Simulation summary

According to r2SCAN+rVV10, C10H9NO4 in P-1 has a formation energy relative to the convex hull of 336 meV per atom, an atomization energy per atom of 5.00 eV/atom and a mass density of 1.57 g/cm3. At the r2SCAN+rVV10 level, PdC10N2H8Br2Cl2 in P-1 shows a formation energy relative to the convex hull of 292 meV per atom, an atomization energy per atom of 4.71 eV/atom and a mass density of 2.41 g/cm3.